Computed values

| Compound | Space group | System | Theory | Remark | Result |
|---|---|---|---|---|---|
| alpha-Ga2O3 | R-3c | interstitial Li, in the growth that favours it most | r²SCAN with HSE06 band edges | - | formation energy E_f of the defect with charge +1 for a Fermi level at the top of the valence band -1.55 eV; formation energy E_f of the defect with charge 0 for a Fermi level at the top of the valence band 3.06 eV |
| In₃AsSe₆ | P1̄ | Tm substituting for In, site 2i at 0.35 0.64 0.64, in the growth that favours it most | r²SCAN+rVV10 with HSE06 band edges | - | formation energy E_f of the defect with charge +2 for a Fermi level at the top of the valence band 0.98 eV; formation energy E_f of the defect with charge 0 for a Fermi level at the top of the valence band 0.31 eV; formation energy E_f of the defect with charge -1 for a Fermi level at the top of the valence band 2.12 eV; formation energy E_f of the defect with charge -2 for a Fermi level at the top of the valence band 3.73 eV |
| cubic magnesium arsenide | Ia3̄ | interstitial Mg, in the growth that favours it most | r²SCAN with HSE06 band edges | further charges may be stable | formation energy E_f of the defect with charge +2 for a Fermi level at the top of the valence band -2.42 eV; formation energy E_f of the defect with charge +1 for a Fermi level at the top of the valence band -0.51 eV; formation energy E_f of the defect with charge 0 for a Fermi level at the top of the valence band 1.50 eV |
| luzonite-type In₀.₇₅Ga₀.₂₅As | P4̄3m | antisite Ga on the In sublattice, in the growth that favours it most | r²SCAN+rVV10 with HSE06 band edges | - | formation energy E_f of the defect with charge 0 for a Fermi level at the top of the valence band 0.07 eV |
| K₆Si₂O₇ | P2₁/c | As substituting for Si, in the growth that favours it most | r²SCAN with HSE06 band edges | - | formation energy E_f of the defect with charge +1 for a Fermi level at the top of the valence band -1.63 eV; formation energy E_f of the defect with charge 0 for a Fermi level at the top of the valence band 1.95 eV; formation energy E_f of the defect with charge -1 for a Fermi level at the top of the valence band 5.02 eV |
| HfAs2O7 | P21/c | interstitial As, in the growth that favours it most | r²SCAN with HSE06 band edges | further charges may be stable | formation energy E_f of the defect with charge -3 for a Fermi level at the top of the valence band 18.02 eV |
| Cu₂HgSiSe₄ | Pmn2₁ | antisite Cu on the Hg sublattice, in the growth that favours it most | r²SCAN with HSE06 band edges | further charges may be stable | formation energy E_f of the defect with charge -1 for a Fermi level at the top of the valence band 0.79 eV |
| Ca₃Al₂P₄ | C2/c | antisite P on the Al sublattice, in the growth that favours it most | r²SCAN with HSE06 band edges | further charges may be stable | formation energy E_f of the defect with charge +2 for a Fermi level at the top of the valence band 0.07 eV; formation energy E_f of the defect with charge +1 for a Fermi level at the top of the valence band 0.85 eV; formation energy E_f of the defect with charge 0 for a Fermi level at the top of the valence band 1.57 eV; formation energy E_f of the defect with charge -1 for a Fermi level at the top of the valence band 3.09 eV; formation energy E_f of the defect with charge -2 for a Fermi level at the top of the valence band 4.39 eV |